Computed values

[r2SCAN] HfTaMo (No. 38): absorption cross section per unit volume of a small sphere in water from 400 to 700 nm = 11 μm²/μm³, absorption cross section per unit volume of a small sphere in water from 700 to 1350 nm = 3.6 μm²/μm³
[r2SCAN] Zr6C2O (No. 58): electronic density of states at the Fermi level N(E_F) = 0.68 per eV per atom
[HSE06] LiMnZrS4 (Imma): maximum atom-resolved spin moment = 4.055 Bohr magnetons
[HSE06 + SOC] BiGa2BO6 (C2/c), holes: absolute Seebeck coefficient S(T = 900 K) at doping level N = 1e+18 cm⁻³ = 752 μV/K, absolute Seebeck coefficient S(T = 900 K) at doping level N = 1e+19 cm⁻³ = 553 μV/K, absolute Seebeck coefficient S(T = 900 K) at doping level N = 1e+20 cm⁻³ = 355 μV/K, absolute Seebeck coefficient S(T = 900 K) at doping level N = 1e+21 cm⁻³ = 160 μV/K
[r2SCAN] Ba3Er2Cu2PtO10 (No. 12), temp. 600 K: median phonon mean free path for heat conduction = 17 nm, median heat-carrier speed = 2.4 km/s, median phonon lifetime (heat-carrying modes) = 5.5 ps
[r2SCAN+rVV10 with HSE06 band edges] V3Si(111) [Pm-3n]/InGaO3(0001) [P63/mmc] (remark: this method failed a lab check: a barrier's change between two metals on one substrate): Φ_Bn = -0.27 eV, Φ_Bp = 3.57 eV
[r2SCAN] Sr2PtAgN (No. 123): optical reflectivity R at 450 nm = 45 %, optical reflectivity R at 550 nm = 43 %, optical reflectivity R at 633 nm = 44 %, optical reflectivity R at 650 nm = 44 %
[r2SCAN] Mg4LaZn3 (P4/mmm): mean atomic volume = 22.4 A^3/atom
[r2SCAN] ZrAgCd (No. 62): theoretical density = 8.58 g cm⁻³, atomisation energy per atom = 3.28 eV atom⁻¹, density of states at the Fermi energy = 0.527 per eV per atom
[HSE06] KZn2(BO3)Br2 (R32): electronic dielectric constant = 2.49, refractive index (RI) = 1.58, linear birefringence = 0.036, reflectance R (hν < E_g) = 0.050, electronic polarizability α_e = 16.0 Å³ per formula unit
[r2SCAN] Hf3PdAu2Al3 (P-62m): Re ε_r at 633 nm wavelength = 2.8, imaginary part of the dielectric constant at a wavelength of 633 nm = 21
[r2SCAN+rVV10] TlSe-type TlInS2 (I4/mcm), (110) surface: specific surface energy = 0.31 J/m^2
[r2SCAN+rVV10] BaPdAs (No. 187): main component V_zz of the EFG tensor at Ba = -8.69 ×10²¹ V/m², η_Q(Ba) = 0.00, absolute value of the nuclear quadrupole coupling constant of barium = 49.6 MHz, highest ν_NQR(Ba) = 24.8 MHz, main component V_zz of the EFG tensor at As = -12.8 ×10²¹ V/m², η_Q(As) = 0.00
[r2SCAN] Y3NiZn3Ge2 (No. 189): formation enthalpy = -0.71 eV atom⁻¹
[r2SCAN+rVV10] Cs3AuTe2 (No. 167): hull distance = 0.0 meV/atom, atomisation energy per atom = 2.88 eV atom⁻¹, theoretical density = 4.65 g cm⁻³, spin-orbit-corrected formation energy per atom = -1.013 eV atom⁻¹
[r2SCAN] Ti3Ta4Nb4 (C2/m): mean atomic volume = 17.8 A^3/atom